Computed values

crystal	space group	case	theory	remark	result
Mn2SSe2	-	isolated sheet, two layers, parallel, Se over S	LDA	-	calculated band gap 0.00 eV
GaTi2F9	P-3m1	-	r2SCAN	the magnetic order is undecided	largest atomic moment 0.73 μB; magnetisation 0.13 T
tetragonal Y2RhCu3Ge4	P-4m2	-	r2SCAN	-	states at the Fermi level per eV per atom of its element (Y 4d) 0.58; states at the Fermi level per eV per atom of its element (Rh 4d) 0.90; states at the Fermi level per eV per atom of its element (Cu 3d) 0.13; states at the Fermi level per eV per atom of its element (Ge 4s) 0.060; states at the Fermi level per eV per atom of its element (Ge 4p) 0.32
cubic HfCoRhIn	F-43m	-	r2SCAN	-	wavelength (dip in reflectance) 600 nm; reflectance (dip in reflectance) 44 %
monoclinic Pb2MgUO6	P21/c	-	r2SCAN	-	calculated least direct gap 1.50 eV; calculated band gap with spin-orbit coupling 1.30 eV
hexagonal Ru5Si3	P63/mcm	-	r2SCAN	-	states at the Fermi level 0.54 per eV per atom
monoclinic Gd2SiO5	P21/c	-	r2SCAN	-	net moment 0.00 μB per atom
triclinic Fe2Sb2O(CO2)2F14	P1	-	r2SCAN+U+rVV10	-	net moment 0.00 μB per atom
monoclinic Cu2HgSiSeS3	Cm	p-type transport	HSE06+SOC	-	Seebeck coefficient at 600 K (doping 1e+18 per cm³) 677 μV/K; Seebeck coefficient at 600 K (doping 1e+19 per cm³) 480 μV/K; Seebeck coefficient at 600 K (doping 1e+20 per cm³) 296 μV/K; Seebeck coefficient at 600 K (doping 1e+21 per cm³) 150 μV/K
tetragonal Ba2MgZn3Si4	P-4m2	-	r2SCAN	-	colour CIELAB (L*) 74; colour CIELAB (a*) 0.00; colour CIELAB (b*) -6; colour CIELAB (C*) 6
tetragonal CsSrLa3Te10	I4mm	no spin	rev-vdW-DF2	-	energy of formation -1.23 eV per atom
monoclinic LiNp2F8	C2/m	-	r2SCAN	-	sizes of spin moments (with spin-orbit coupling, Np) 2.91 μB; net spin moment (with spin-orbit coupling) 6.74 μB per formula unit
cubic Pt3Bi2S2	I213	-	r2SCAN	-	unscreened plasma energy of free electrons 3.03 eV; lowest plasmon 19.19 eV; sunlight absorbed by an opaque piece 47 %; daylight through a 10 nm film 26 %; mean interband ε2 from 800 to 2500 nm 33
Ni9GeSb2	P4/mmm	-	MVS	-	density of states within about 0.4 eV of the Fermi level 0.656 states/eV per atom
tetragonal Hf3ZrIr12	P4/mmm	-	r2SCAN	-	nearest neighbours (Ir–Ir) 2.78 Å; nearest neighbours (Hf–Ir) 2.79 Å; nearest neighbours (Zr–Ir) 2.79 Å
monoclinic YAgSSe	P21	-	HSE06	-	mean electron mass 0.43 electron masses
tetragonal SrBi2Ta2O9	-	(001) face, top layer 2 O, then Ta, from the bulk band edges	HSE06	-	surface ionization energy 7.50 eV
Ag3Sn5P6	R3m	-	r2SCAN	-	volume 21.1 Å³ per atom
amorphous Si36.36N18.18O45.45	-	V_N	HSE06	this method failed its lab check in oxides; a learned potential made the glass; HSE06 spreads holes too much in silica; often metastable	standard deviation over sites of the transition level above valence band (+2/+1) 0.85 eV
triclinic C8H14O4	P1	+1% biaxial strain in the (010) plane, other dimensions held	HSE06+BSE	-	binding energy of the lowest direct exciton 4.144 eV; energy of the lowest bright exciton 5.875 eV; refractive index at 589 nm with excitons 1.638
triclinic CoSb2O3Cl2	P-1	-	r2SCAN+U+rVV10	-	hole density of states mass 4.1 m_e; effective density of valence states at 300 K 2.1e+20 per cm³; distance to the next valence band of its spin 0.00 eV
In0.625Ga0.375As/InP on InP(001)	-	-	HSE06+SOC	-	electron barrier from the first layer into the second 0.377 eV; hole barrier from the first layer into the second 0.472 eV; calculated first layer's gap 0.536 eV; calculated second layer's gap 1.384 eV
R3c BaB2O4(11-20) on C2/m Ga2O3(100)	-	-	r2SCAN+rVV10 with HSE06 band edges	-	valence offset (film less substrate) 0.32 eV; conduction offset (film less substrate) 2.87 eV
orthorhombic TiNb2RuN2	Imm2	on the lattice of TiMo2RuN2	r2SCAN	-	resistivity at 300 K 46.3 μΩ cm